{"compound": "Br9Mn2NaTl3", "space_group": "P-3m1", "method": "r2SCAN+U+rVV10", "nearest-neighbour bond length d(Mn–Br) [angstrom]": 2.54, "nearest-neighbour bond length d(Na–Br) [angstrom]": 2.75, "nearest-neighbour bond length d(Tl–Br) [angstrom]": 3.58}